r2SCAN predicts that Ga2 Rh2 Y1 [Fmmm] has a unit cell volume of 352.7 Å³, a number of formula units Z of 4 and a volume per atom of 17.63 Å³.
r2SCAN+SOC predicts that ruthenium monoaluminide [P2$_1$3] has a cell volume V of 110.6 Å³ and a number of atoms in the cell of 8.
r2SCAN gives C3 Mo2 Ta1 [P6$_3$/mmc] a cell volume (Z = 4) of 254.6 Å³.
vdW-DF-cx gives wurtzite MgS [P63mc] a unit cell volume of 90.91 Å³ and a number of atoms in the cell of 4.